Computed values

1. Zr2B3 in Cmcm: HISS unit cell volume (20 atoms) 227.8 Å³, volume per atom 11.39 Å³
2. AgAuSe in P2$_1$/m: HSE06 volume of the conventional unit cell 162.2 Å³, number of atoms in the cell 6, volume per atom 27.03 Å³
3. Hf$_3$UN$_4$ in Pm$\bar{3}$m: HSE06 cell volume (8 atoms) 96.76 Å³
4. LuTaO$_4$ (lutetium tantalate) in P2/c: SevenNet-l3i5 (machine-learned potential) unit cell volume (Z = 2) 151.2 Å³, volume per atom 12.60 Å³
5. 2H-tantalum disulfide in P6$_3$/mmc: r2SCAN+D3(BJ) (remark: doubtful: a label or description may not fit the structure that was computed) conventional cell volume (Z = 2) 117.4 Å³
6. C$_{20}$H$_{10}$N$_2$ in P$\bar{1}$: r2SCAN+D4 unit-cell volume (64 atoms) 631.8 Å³
7. BeCd$_3$Te$_4$ in I$\bar{4}$2m: PET-MAD-S 1.6 (machine-learned potential) unit cell volume (16 atoms) 502.5 Å³
8. EuCdGeSe$_4$ in Ama2: PBEsol unit cell volume 727.2 Å³, number of atoms in the cell 28, volume per atom 25.97 Å³
9. Fr$_3$Ag$_2$F$_9$ in P$\bar{3}$m1: r2SCAN conventional cell volume 282.7 Å³, number of atoms in the cell 14
10. NbSiC$_2$ in P6$_3$mc: SevenNet-l3i5 (machine-learned potential) cell volume V (8 atoms) 98.82 Å³
11. rorisite (CaFCl) in P4/nmm: PBEsol cell volume (6 atoms) 100.0 Å³, volume per atom 16.67 Å³
12. WTiO$_4$ in I4$_1$md: PBEsol unit cell volume 258.7 Å³, number of formula units Z 4, volume per atom 10.78 Å³